DFT results

Mg2 Pt1 Zn6 [#12] was studied in r²SCAN, where its unscreened Drude ħω_p equals 5.59 eV, its smallest principal value of unscreened ħω_p equals 4.67 eV, its lowest bulk plasmon energy equals 12.35 eV, its −ε′/ε″ (633 nm) equals 0.57, its total solar absorptance of an opaque surface equals 28 % and its daylight transmittance of a 10 nm film equals 18 %. SrRh6Sb3As [P-6m2] was studied in r²SCAN, where its unscreened Drude ħω_p equals 3.08 eV, its lowest bulk plasmon energy equals 17.79 eV, its total solar absorptance of an opaque surface equals 48 %, its daylight transmittance of a 10 nm film equals 21 %, its hyperbolic bandwidth equals 0.00 eV and its average interband contribution to Im(ε) in the 800–2500 nm range equals 24. Within r²SCAN, In1 Ni1 Zn2 [#63] is found to have an unscreened Drude ħω_p of 5.89 eV, a smallest principal value of unscreened ħω_p of 4.67 eV, a lowest bulk plasmon energy of 12.71 eV, a −ε′/ε″ (633 nm) of 0.28, a total solar absorptance of an opaque surface of 32 % and a daylight transmittance of a 10 nm film of 17 %. Sb2AsP [Pm] was studied in r2SCAN+rVV10, where its unscreened Drude ħω_p equals 2.13 eV, its lowest bulk plasmon energy equals 17.31 eV, its total solar absorptance of an opaque surface equals 36 %, its daylight transmittance of a 10 nm film equals 12 %, its hyperbolic bandwidth equals 0.00 eV and its average interband contribution to Im(ε) in the 800–2500 nm range equals 49.